{"formula": "BiAs3Se2Te4", "sg": "Imm2", "xc": "PET-OMAD-S (machine-learned potential)", "volume of the conventional unit cell [Å³]": 522.6, "number of atoms in the cell": 20}
{"formula": "In8AsPS4", "sg": "Amm2", "xc": "DFT (PBEsol)", "volume of the conventional unit cell [Å³]": 687.9, "number of atoms in the cell": 28, "volume per atom [Å³]": 24.57}
{"formula": "Cu3Mg2SbO6", "sg": "C2/m", "xc": "r2SCAN+rVV10", "volume of the conventional unit cell (Z = 2) [Å³]": 281.3}
{"formula": "beryllium chloride BeCl2", "sg": "P-3m1", "xc": "PBE+D3(BJ)", "volume of the conventional unit cell [Å³]": 51.92, "number of atoms in the cell": 3}
{"formula": "Ta2NS", "sg": "Amm2", "xc": "PET-OMAD-S (machine-learned potential)", "volume of the conventional unit cell [Å³]": 330.7, "number of formula units Z": 6}
{"formula": "HfZrO4", "sg": "R-3m", "xc": "MACE-MPA-0 (machine-learned potential)", "volume of the conventional unit cell (hexagonal axes) [Å³]": 200.9, "number of atoms in the cell": 18}
{"formula": "cesium potassium molybdenum fluoride Cs2KMoF6", "sg": "Fm-3m", "xc": "r2SCAN meta-GGA", "volume of the conventional unit cell (40 atoms) [Å³]": 779.2}
{"formula": "Hf2FeSi2", "sg": "C2/m", "xc": "r2SCAN meta-GGA", "volume of the conventional unit cell (20 atoms) [Å³]": 313.0}
{"formula": "Ca3Y5P4", "sg": "P4/mmm", "xc": "r2SCAN meta-GGA", "volume of the conventional unit cell [Å³]": 353.8, "number of formula units Z": 1}
{"formula": "MgYNi2Si2", "sg": "P-3m1", "xc": "SCAN", "volume of the conventional unit cell (Z = 1) [Å³]": 92.48}
{"formula": "rutile TaO2", "sg": "P42/mnm", "xc": "r2SCAN meta-GGA", "remark": "doubtful", "volume of the conventional unit cell (6 atoms) [Å³]": 70.25}
{"formula": "tantalum niobium phosphide TaNbP2", "sg": "P3m1", "xc": "PET-OMat-S (machine-learned potential)", "volume of the conventional unit cell (4 atoms) [Å³]": 77.19, "volume per atom [Å³]": 19.30}
{"formula": "SmBi2", "sg": "Cmcm", "xc": "r2SCAN meta-GGA", "volume of the conventional unit cell [Å³]": 365.5, "number of atoms in the cell": 12, "volume per atom [Å³]": 30.46}
{"formula": "barium cobalt rhodium phosphide BaCoRhP2", "sg": "I-4m2", "xc": "PET-OMat-S (machine-learned potential)", "volume of the conventional unit cell (Z = 2) [Å³]": 191.6, "volume per atom [Å³]": 19.16}
{"formula": "CsPbI3", "sg": "Pnma", "xc": "PW91", "volume of the conventional unit cell [Å³]": 946.4, "number of atoms in the cell": 20}
{"formula": "GaAl3P3Bi", "sg": "Cm", "xc": "DFT (PBEsol)", "volume of the conventional unit cell [Å³]": 364.1, "number of formula units Z": 2}
{"formula": "ScIrRhGa intermetallic", "sg": "I-4m2", "xc": "DFT (PBEsol)", "volume of the conventional unit cell [Å³]": 117.4, "number of atoms in the cell": 8, "volume per atom [Å³]": 14.67}
{"formula": "Ir2ZnGa intermetallic", "sg": "Cmmm", "xc": "SevenNet-0 (machine-learned potential)", "volume of the conventional unit cell (Z = 2) [Å³]": 113.7, "volume per atom [Å³]": 14.21}
{"formula": "ReO3Cl", "sg": "P21/c", "xc": "r2SCAN+rVV10", "volume of the conventional unit cell [Å³]": 356.8, "number of formula units Z": 4, "volume per atom [Å³]": 17.84}
{"formula": "C22H10Cl4N2", "sg": "P-1", "xc": "r2SCAN+rVV10", "volume of the conventional unit cell (38 atoms) [Å³]": 455.2}
{"formula": "PbSc2(SeO3)4", "sg": "P1", "xc": "r2SCAN meta-GGA", "volume of the conventional unit cell [Å³]": 292.6, "number of formula units Z": 1}
{"formula": "ruthenium iridium copper boride RuIr3Cu2B3", "sg": "Amm2", "xc": "r2SCAN meta-GGA", "volume of the conventional unit cell (Z = 2) [Å³]": 200.7}
{"formula": "Ruddlesden–Popper Sr3V2O7", "xc": "DFT (PBEsol)", "remark": "doubtful", "volume of the conventional unit cell (24 atoms) [Å³]": 289.9}
{"formula": "RhCu2Al intermetallic", "sg": "I4/mmm", "xc": "DFT (PBEsol)", "volume of the conventional unit cell [Å³]": 100.1, "number of atoms in the cell": 8, "volume per atom [Å³]": 12.51}
{"formula": "thorium tantalum oxide Th2Ta6O19", "sg": "P63/mcm", "xc": "r2SCAN meta-GGA", "volume of the conventional unit cell (Z = 2) [Å³]": 706.9}
{"formula": "Be3Cd3SeTe5", "sg": "P3m1", "xc": "r2SCAN meta-GGA", "volume of the conventional unit cell (Z = 1) [Å³]": 333.1}
{"formula": "GeI2", "sg": "Pmmn", "xc": "r2SCAN+D4", "volume of the conventional unit cell (Z = 2) [Å³]": 219.2}
{"formula": "In4AsN2P", "sg": "Cm", "xc": "DFT (PBEsol)", "volume of the conventional unit cell [Å³]": 328.0, "number of atoms in the cell": 16, "volume per atom [Å³]": 20.50}
{"formula": "potassium hafnium oxide K4HfO4", "sg": "P-1", "xc": "r2SCAN meta-GGA", "volume of the conventional unit cell [Å³]": 364.5, "number of atoms in the cell": 18, "volume per atom [Å³]": 20.25}
{"formula": "HfHgGa intermetallic", "sg": "P-6m2", "xc": "DFT (PBE)", "volume of the conventional unit cell [Å³]": 58.49, "number of formula units Z": 1}
{"formula": "ScSiIO6", "sg": "P312", "xc": "r2SCAN meta-GGA", "volume of the conventional unit cell (9 atoms) [Å³]": 95.37, "volume per atom [Å³]": 10.60}
{"formula": "sodium lithium bromide Na4LiBr5", "sg": "I4/mmm", "xc": "PET-MAD-S 1.6 (machine-learned potential)", "volume of the conventional unit cell [Å³]": 506.0, "number of formula units Z": 2}